DFT results

formula & symmetry & functional & direct absorption edge (α = 1 μm⁻¹) [eV] & calculated absorption onset relative to the band gap [eV] & direct absorption edge (α = 10 μm⁻¹) [eV] & 589 nm absorption coefficient due to k-conserving transitions [per μm] & ideal solar cell efficiency for a 0.5 μm thick absorber with direct absorption only [%] \\
\hline
orthorhombic Ca2 Cr1 Fe1 O5 & Pnma, no. 62 & r2SCAN+U shifted to the HSE06 gap & 3.49 & 0.50 & 3.80 & 0.00 & 1.6 \\
orthorhombic Ba2 Hf1 S4 & Pnma, no. 62 & r2SCAN+rVV10 shifted to the HSE06 gap & 3.79 & 0.44 & 4.10 & 0.00 & 0.4 \\
tetragonal Cl4 Cs1 H2 Rb1 & I422, no. 97 & r2SCAN+rVV10 shifted to the HSE06 gap & 6.84 & 0.04 & 7.67 & 0.00 & 0.0 \\
Na3FeB4O9 & P21/m & r2SCAN+U shifted to the HSE06 gap & 4.61 & 0.07 & 5.11 & 0.00 & 0.0 \\
monoclinic K3 Np1 O6 Sr2 & C2/m, no. 12 & r2SCAN shifted to the HSE06 gap & 3.29 & 0.18 & 5.50 & 0.00 & 1.1 \\
rhombohedral Be2 F8 Pu1 Rb1 & R32, no. 155 & r2SCAN shifted to the HSE06 gap & 3.95 & 0.20 & 7.36 & 0.00 & 0.1 \\
tetragonal La2 O4 Pd1 & P4/ncc, no. 130 & r2SCAN shifted to the HSE06 gap & 3.51 & 0.25 & 3.98 & 0.00 & 1.2 \\
monoclinic Mo2 O11 P2 & P2$_1$/m, no. 11 & r2SCAN shifted to the HSE06 gap & 3.18 & 0.04 & 3.81 & 0.00 & 2.4 \\